{"compound": "Li₂InRhF₈", "space_group": "P2₁2₁2", "method": "r²SCAN", "bulk modulus [GPa]": 81}
{"compound": "Zr₅Ru₄Ir", "space_group": "P4/mmm", "method": "r²SCAN", "bulk modulus [GPa]": 195}
{"compound": "LaY₂Ni₂B₂N₃", "space_group": "I4/mmm", "method": "r²SCAN", "bulk modulus [GPa]": 170}
{"compound": "Ca2MoO5", "space_group": "C2", "method": "r²SCAN", "bulk modulus [GPa]": 80}
{"compound": "InVO(PO₄)", "space_group": "P1̄", "method": "r²SCAN+U", "bulk modulus [GPa]": 114}
{"compound": "Ir₂Zn", "space_group": "Cm", "method": "r²SCAN", "bulk modulus [GPa]": 274}
{"compound": "Nb₂IrBe₂", "space_group": "Immm", "method": "GGA-PBEsol", "bulk modulus [GPa]": 216}
{"compound": "Ni₆GaAl", "space_group": "P4/mmm", "method": "r²SCAN", "bulk modulus [GPa]": 203}
{"compound": "TiNbGeC", "space_group": "P6̄m2", "method": "r²SCAN", "bulk modulus [GPa]": 184}
{"compound": "Sc₂SnSb", "space_group": "Cmcm", "method": "r²SCAN", "bulk modulus [GPa]": 71}
{"compound": "Y₂Ni₂B₂CN", "space_group": "P4mm", "method": "r²SCAN", "bulk modulus [GPa]": 178}
{"compound": "CsTb₂Ag₃Se₅", "space_group": "Cmcm", "method": "r²SCAN+rVV10", "bulk modulus [GPa]": 49}
{"compound": "BiCuOS (bismuth copper oxysulfide)", "space_group": "C222₁", "method": "r²SCAN", "bulk modulus [GPa]": 58}
{"compound": "antiperovskite Sm₃SnN", "method": "r²SCAN", "bulk modulus [GPa]": 90}
{"compound": "A15 W₃Si", "method": "r²SCAN", "bulk modulus [GPa]": 298}
{"compound": "FeNi₃Si₂", "space_group": "Pmc2₁", "method": "r²SCAN", "bulk modulus [GPa]": 195}
{"compound": "Mn2RhCu", "space_group": "Pmm2", "method": "r²SCAN", "bulk modulus [GPa]": 136}
{"compound": "Ta2AgO6", "space_group": "P-1", "method": "PET-OMat-S (machine-learned potential)", "bulk modulus [GPa]": 96}
{"compound": "pyrostilpnite silver thioantimonite", "method": "r²SCAN", "bulk modulus [GPa]": 30}
{"compound": "Pd3Al", "space_group": "Pm-3m", "method": "r²SCAN", "bulk modulus [GPa]": 182}
{"compound": "Zr₂W₃Mn", "space_group": "P6₃/mmc", "method": "r²SCAN", "bulk modulus [GPa]": 189}
{"compound": "Ru₃Ge", "space_group": "P6₃/mmc", "method": "r²SCAN", "bulk modulus [GPa]": 272}
{"compound": "La2Ir4Ga3Ge", "space_group": "P-4m2", "method": "r²SCAN", "bulk modulus [GPa]": 148}
{"compound": "GaTaO₄ (gallium tantalate)", "space_group": "Cmmm", "method": "DFT-LDA", "bulk modulus [GPa]": 228}